Calculated properties

At the HSE06+SOC level, hole transport in tetragonal Sc2WO6 (space group P4_2/mnm) shows a thermoelectric power at 600 K and a carrier density of 1e+18 cm⁻³ of 673 μV/K, a thermoelectric power at 600 K and a carrier density of 1e+19 cm⁻³ of 475 μV/K, a thermoelectric power at 600 K and a carrier density of 1e+20 cm⁻³ of 279 μV/K and a thermoelectric power at 600 K and a carrier density of 1e+21 cm⁻³ of 107 μV/K.

At the r2SCAN+U+rVV10 level, triclinic MnSb2F12(010) (space group P-1) (terminated by a half layer of F over Sb, a half layer of F and Mn) shows an E_surf of 0.33 J/m2.

According to HISS, ZnCdSn3O8 (space group Cm) has a mean atomic volume of 12.8 A^3/atom.

According to r²SCAN, tetragonal V2Mn3Al(110) (space group P4/mmm) (slab thickness = 8.1 Å) (remark: doubtful) has a work function Φ of 4.58 eV.

At the sX-LDA level, tetragonal BaIn2Ir4Sn4(100) (space group I-42m) (slab thickness = 10.6 Å) shows a work function Φ of 4.23 eV.

At the r2SCAN+SOC level, hole transport in tetragonal Si2BP (space group I-42d) (remark: The undoped crystal's own electrons and holes change the coefficient by 10 μV/K or more up to 10¹⁸ per cm³ at 600 K and up to 10¹⁹ at 900 K, and the second set's often at heavier doping and lower temperature too. Those values hang on the gap, and on giving electrons and holes the same relaxation time. r2SCAN usually makes a gap too narrow. HSE06 gives these bands a gap of 0.93 eV) shows a maximum power factor divided by relaxation time at 300 K of 14 ×10¹⁰ W/(m K² s), a maximum power factor divided by relaxation time at 600 K of 46 ×10¹⁰ W/(m K² s) and a maximum power factor divided by relaxation time at 900 K of 84 ×10¹⁰ W/(m K² s).

At the r²SCAN level, Cu12Ga3Ge (space group Fmm2) (+0.5% biaxial strain in the (100) plane) shows a mean atomic volume of 12.3 A^3/atom.

At the HSE level, orthorhombic Ca5Sb4 (space group Cmce) shows a calculated band gap of 0.28 eV.

According to r²SCAN, GdCo5P3 (space group Pnma) has a mean atomic volume of 12.2 A^3/atom.

At the r²SCAN level, orthorhombic LaPt2Zn (space group Pmmn) shows a La 5d electron count per atom (filled states) of 2.1, a La 5d-band center vs. EF (occupied states) of -2.91 eV, a La 4f electron count per atom (filled states) of 0.2, a La 4f-band center vs. EF (occupied states) of -2.35 eV, a Pt 5d electron count per atom (filled states) of 9.1 and a Pt 5d-band center vs. EF (occupied states) of -3.21 eV.

At the r²SCAN level, tetragonal RhZnGe (space group I4/mmm) shows a DOS(EF) of 0.40 per eV per atom.

At the r²SCAN level, tetragonal Mg2Ru5SnSi2 (space group P4/mbm) shows a net spin moment of 0.15 μ_B/atom.

According to r²SCAN, monoclinic Zn(IO3)2 (space group P2_1) has an elastic tensor component C46 of 0.6 GPa.

At the r²SCAN level, monoclinic Sr3PtCu (space group P2_1/m) shows an elastic tensor component C46 of -3.0 GPa.

At the r²SCAN level, monoclinic La3RhIr (space group C2/m) shows an unscreened plasma frequency of 2.48 eV, an rms Fermi velocity ⟨v_F²⟩^(1/2) of 3.40 ×10⁵ m/s, a ρ·λ of 28.9 ×10⁻¹⁶ Ω m², a lowest Drude plasma frequency of 2.11 eV, a maximum plasma frequency of 2.78 eV and a resistivity–mean free path product along the best axis of 23.7 ×10⁻¹⁶ Ω m².

At the RPBE level, the (010) surface of Th5Ge4Se (space group Immm) shows a N adsorption energy (RPBE) of -0.90 eV.

At the r²SCAN level, tetragonal Pd15ZnBi4 (space group P4/mmm) shows an imaginary part of the interband dielectric function at 0.5 eV of 40, an imaginary part of the interband dielectric function at 0.75 eV of 43, an imaginary part of the interband dielectric function at 1 eV of 41, an imaginary part of the interband dielectric function at 1.25 eV of 36, an imaginary part of the interband dielectric function at 1.5 eV of 38 and an imaginary part of the interband dielectric function at 2 eV of 38.

At the HSE level, a Bi-on-Pb substitution (Bi_Pb) (next to 5 S and 1 Se) in orthorhombic Pb4S3Se (space group Cmmm) (on 1 of 16 sublattice sites) shows a calculated largest energy gap near the Fermi level of 0.622 eV and a calculated energy of the lowest unoccupied state relative to the highest occupied state of 0.000 eV.

At the r²SCAN level, cubic Ti4Bi3 (space group I-43d) shows a Ti 3d contribution to N(EF) in states per eV per Ti atom of 0.80, a Bi 6s contribution to N(EF) in states per eV per Bi atom of 0.005 and a Bi 6p contribution to N(EF) in states per eV per Bi atom of 0.086.

According to HISS, tetragonal Na2AuH5 (space group I4mm) has a calculated minimum vertical band gap of 3.057 eV.

According to GGA-PBEsol, Lu2PtAl3 (space group R-3m) has a lowest zone-centre optic mode frequency (negative when imaginary) of 82.14 1/cm, an ab-plane electron-phonon resistivity at 300 K of 26.62 μΩ-cm, a c-axis electron-phonon resistivity at 300 K of 19.50 μΩ-cm, an electron-phonon coupling constant λ of 0.416 and a conduction-electron mean free path at 300 K of 5.700 nm.

According to r²SCAN, Hf8N5 (space group P-4m2) has a modulus of rigidity (G) of 92.2 GPa, a Young's modulus E of 242 GPa, a transverse contraction ratio of 0.31, a density of 13.4 g/cm^3, a K of 213 GPa and a universal anisotropy index A^U of 0.68.

At the r²SCAN level, tetragonal Fe4Pd15Sn (space group P4/mmm) shows an electric field gradient Vzz at Sn of 0.48 ×10²¹ V/m² and a Sn-site field-gradient asymmetry parameter of 0.00.

According to r²SCAN, orthorhombic BaAuScSe2S (space group Cmcm) has an electron effective mass for density of states calculations of 1.1 m_e, an effective conduction band density of states (300 K) of 3e+19 cm⁻³, a spacing of the two lowest CBs of 0.01 eV, a mh* of 0.61 m_e, a mh* (DOS) of 0.73 m_e and a hole effective density of states (Nv) at 300 K of 1.6e+19 cm⁻³.

According to r²SCAN, FeZn on amorphous Al2O3 (remark: a learned potential made the glass; this method failed a lab check: effective work function on HfO₂) has an effective metal work function of 3.804 eV.

According to r²SCAN, monoclinic Ti6ON5 (space group C2/m) has a ρ(300 K) of 37.2 μΩ-cm.

At the r²SCAN level, orthorhombic BaLa5Zn6 (space group Cmmm) shows a Ba 5d contribution to N(EF) in states per eV per Ba atom of 0.97, a La 5d contribution to N(EF) in states per eV per La atom of 1.36, a La 4f contribution to N(EF) in states per eV per La atom of 0.14 and a Zn 3d contribution to N(EF) in states per eV per Zn atom of 0.016.

According to HSE, tetragonal SnGe4C (space group I-4m2) ((001) plane strained biaxially by +1.5%, remaining dimensions unchanged) (remark: doubtful: the average over energy may be far from the value at the Fermi level itself, and can even change the other way) has an average DOS within approximately ±0.2 eV of the Fermi level of 0.080 states/eV per atom.

At the r²SCAN level, orthorhombic Ti2NbIr5 (space group Pbam) shows an unscreened plasma frequency of 3.59 eV, an rms Fermi velocity ⟨v_F²⟩^(1/2) of 3.73 ×10⁵ m/s, a ρ·λ of 15.6 ×10⁻¹⁶ Ω m², a lowest Drude plasma frequency of 3.03 eV, a maximum plasma frequency of 4.17 eV and a resistivity–mean free path product along the best axis of 11.6 ×10⁻¹⁶ Ω m².

At the r2SCAN+U level, wurtzite MnO shows a formation energy relative to the convex hull of 0.0 meV atom⁻¹ and a density of 4.43 g/cm^3. Experimentally, MnO (Fm-3m) has a density of 5.39 g/cm³ (single crystal, 298 K).

At the r²SCAN level, CsAgO2 (space group C2/c) shows a lowest zone-centre optic mode frequency (negative when imaginary) of 47.81 1/cm.

According to r2SCAN+rVV10, monoclinic Ba3Sr2Ir (space group C2/c) has a magnetisation μ0M of 0.009 T and a spin polarization ratio at the Fermi level of -10 %.